Simulation summary

1. CsRbAuCl (space group R3m): r2SCAN+rVV10 E_hull 73 meV per atom, atomization energy per atom 2.91 eV per atom, density 4.64 g/cc, heat of formation with spin-orbit effects included -1.195 eV per atom
2. double half-Heusler Ti2Ni2InSb: HSE06 with spin–orbit coupling undoped a-axis Seebeck coefficient at 300 K -387 uV/K, undoped a-axis Seebeck coefficient at 600 K -186 uV/K, undoped a-axis Seebeck coefficient at 900 K -145 uV/K, thermoelectric power of the undoped crystal parallel to the c axis at 300 K -345 uV/K, thermoelectric power of the undoped crystal parallel to the c axis at 600 K -237 uV/K, thermoelectric power of the undoped crystal parallel to the c axis at 900 K -194 uV/K
3. HfNb3Ti2N6 (space group P3m1): r2SCAN+SOC formation enthalpy -1.6 eV per atom
4. MnCrGeO6 (space group P42nm): r2SCAN+U shortest Ge–O distance 1.88 Å, shortest Mn–O distance 1.88 Å, shortest Cr–O distance 1.89 Å
5. TaNiPt4 (space group Cmmm): r²SCAN (remark: metallic, and in good metals electrons carry most of the heat) bulk/shear modulus ratio 2.83, compressional wave velocity 4.45 km/s, shear wave velocity 2.18 km/s, average sound velocity 2.45 km/s, θ_Debye 297 K, minimal lattice thermal conductivity (k_min) 0.81 W/m-K
6. Ba2Zn3Sn5 (space group Ibam), 119Sn Mössbauer spectrum: r²SCAN mean isomer shift δ with respect to CaSnO3 or SnO2 2.22 mm/s
7. Dy2GeSe (space group C2/c): r²SCAN phonon-limited resistivity at 300 K along the most conductive direction (r2SCAN) 31.32 μΩ cm
8. Ca2MnTaO6 (space group P21/m): HSE calculated min. direct gap 2.49 eV
9. ordered BiSBr0.5Cl0.5 (space group Pmm2): r2SCAN+rVV10 shifted to the HSE06 gap static index of refraction (electronic only) 2.92, high-frequency dielectric constant 8.51, refractive index at 589 nm 3.56, optical birefringence (λ → ∞) 0.713, optical birefringence at 589 nm 1.688, lowest photon energy with direct absorption coefficient α_dir ≥ 1 μm⁻¹ 2.32 eV
10. Rb2TlI3 (space group Immm), biaxially strained by -1.5% in the (001) plane: evGW0@r2SCAN calculated band gap 5.6 eV
11. CeCu2Si2 (space group I4/mmm): RPBE stiffness matrix element C33 175 GPa, stiffness matrix element C44 87.8 GPa, stiffness matrix element C66 61.6 GPa
12. C13H13ClN4O (space group P-1): r2SCAN+rVV10 bulk/shear modulus ratio 1.94, compressional wave velocity 3.77 km/s, shear wave velocity 2.09 km/s, average sound velocity 2.32 km/s, θ_Debye 327 K, minimal lattice thermal conductivity (k_min) 0.99 W/m-K
13. ordered Sn0.5Ge0.5O2 (space group I41/amd): PET-OMat-S+D3(BJ) (machine-learned potential) Hill shear modulus 70.88 GPa, Hill-averaged Young's modulus 187.9 GPa, stiffness matrix element C11 309.5 GPa, stiffness matrix element C12 70.66 GPa, stiffness matrix element C13 125.1 GPa, stiffness matrix element C33 379.3 GPa
14. Sr3GdRhO6 (space group R-3c): r²SCAN root-mean-square displacement of Sr along one axis at 298 K 0.075 Å, root-mean-square displacement of Gd along one axis at 298 K 0.064 Å, root-mean-square displacement of Rh along one axis at 298 K 0.056 Å, root-mean-square displacement of O along one axis at 298 K 0.082 Å
15. magnesium selenide (space group F-43m): r2SCAN+rVV10 atomic volume 34 Å³/atom
16. K2NaCdCl5 (space group Cmc21): r2SCAN+rVV10 calculated min. direct gap 4.24 eV
17. BaRhZnIn (space group R3m): r²SCAN EFG tensor eigenvalue Vzz for Ba -13.3 ×10²¹ V/m², electric field gradient asymmetry η at the barium nucleus 0.00, Ba quadrupolar coupling constant CQ (absolute value) 75.9 MHz, position of the highest-frequency peak in the barium NQR spectrum 37.9 MHz, EFG tensor eigenvalue Vzz for Rh 3.47 ×10²¹ V/m², electric field gradient asymmetry η at the rhodium nucleus 0.00
18. BeIn2O4 (space group I4/mmm), spin polarisation off: r²SCAN formation enthalpy -1.7 eV per atom
19. BaCd2 (space group Imma): r²SCAN ΔSC 0.060 meV, London penetration depth λL 86 nm, coherence length ξ 970 nm, electronic specific heat coefficient γ including electron-phonon enhancement 6.0 mJ/(K² mol of formula units), N(EF) for both spins 0.57 per eV per atom, plasma energy ħω_p 2.8 eV
20. Li as an interstitial at the interface of Si0.75Ge0.25 on Si(110), 0.6×10¹⁴ per cm²: r²SCAN (remark: the alloy is an ordered stand-in) interfacial segregation energy (Si bulk reference) -0.08 eV, E(solute at interface) − E(solute in bulk Si0.75Ge0.25) 0.02 eV
21. HfZr2Ni3PdAs4 (space group Pm), n-type conduction: r2SCAN with spin–orbit coupling (remark: The undoped crystal's own electrons and holes change the coefficient by 10 μV/K or more up to 10²¹ per cm³ at 300 K, up to 10²¹ at 600 K and up to 10²¹ at 900 K, and the second set's often at heavier doping and lower temperature too. Those values hang on the overlap, and on giving electrons and holes the same relaxation time. r2SCAN can close a real gap. HSE06 gives these bands no gap) (PF/τ)_max (300 K) 2.4 ×10¹⁰ W/(m K² s), (PF/τ)_max (600 K) 4.5 ×10¹⁰ W/(m K² s), (PF/τ)_max (900 K) 4.4 ×10¹⁰ W/(m K² s)
22. Hf2MnFe (space group P4/mmm): r²SCAN ε2^inter(0.5 eV) 39, ε2^inter(0.75 eV) 31, ε2^inter(1 eV) 17, ε2^inter(1.25 eV) 14, ε2^inter(1.5 eV) 12, ε2^inter(2 eV) 8.8
23. BaYAgTe3 (space group Cmcm): r2SCAN+rVV10 linear pressure coefficient of Eg -52.5 meV/GPa, calculated hydrostatic deformation potential of the gap (dE_g/dlnV) 2.12 eV, calculated aV (lowest direct gap) 0.96 eV, bulk modulus 40.4 GPa
24. Li2Ca2SbBi (space group P-6m2): GGA-PBEsol stiffness matrix element C44 32.19 GPa, VRH Poisson's ratio 0.183, polycrystalline longitudinal sound velocity 3.986 km/s, transverse wave speed cT in a polycrystalline solid 2.483 km/s, elastic-constant Debye temperature TD 280.3 K, hole effective mass (harmonic mean over directions) 0.136 m_e
25. MoNiPd4 (space group P2/m): r²SCAN formation enthalpy 0.0 eV per atom
26. HfAgSn (space group P63mc): GGA-PBEsol lowest Γ-point phonon frequency excluding acoustic modes (imaginary reported as negative) 19.26 cm-1
27. TiRhSn (space group Cm): r2SCAN shifted to the HSE06 gap refractive index at 23° from [001] at a wavelength of 589 nm 4.39, index of refraction at 589 nm along a principal axis tilted 53° from a 5.30, index of refraction for b-polarized light (589 nm) 5.55
28. PZO (space group R-3): r2SCAN+rVV10 vibrational Helmholtz free energy at 50 K 54 meV per atom, vibrational Helmholtz free energy at 100 K 51 meV per atom, vibrational Helmholtz free energy at 200 K 37 meV per atom, vibrational Helmholtz free energy at 298 K 15 meV per atom, vibrational Helmholtz free energy at 600 K -91 meV per atom, vibrational Helmholtz free energy at 1000 K -288 meV per atom
29. Sr6Mn5O15 (space group R32): r2SCAN+U second-order elastic constant C11 186 GPa, second-order elastic constant C12 68.7 GPa, second-order elastic constant C13 53.7 GPa, second-order elastic constant C33 286 GPa, second-order elastic constant C44 37.8 GPa, second-order elastic constant C14 -4.4 GPa
30. Ca2Rh3Pt (space group R-3m), at p = 7.5 GPa: r²SCAN lattice parameter along the a axis 5.228 Å, c 12.97 Å, density 9.478 g/cc, average nearest-neighbor distance ⟨dNN⟩ 2.769 Å, minimum first-shell distance around Pt 2.636 Å, maximum distance from Pt to its first-shell neighbors 2.636 Å
31. Sr2Pd4As3 (space group I-4m2), biaxially strained by +0.5% in the (001) plane: PET-OMat-S (machine-learned potential) strain energy 0.331 meV per atom, average in-plane normal stress (+ tensile, − compressive) 0.502 GPa
32. silver cadmium iodide (space group I-42m): HLE16 hole effective mass (harmonic mean over directions) 1.349 m_e